Q: What does r²SCAN give for IrZrY in Pnma?
A: The formation energy relative to the convex hull is 0.0 meV/atom, the crystal binding energy relative to isolated atoms is 6.47 eV per atom, the DOS(E_F) is 0.85 per eV per atom, the unrenormalized Sommerfeld coefficient γ_0 is 5.97 mJ/(mol K²), the density ρ is 9.21 g/cm3 and the DFT+SOC formation energy is -0.830 eV per atom.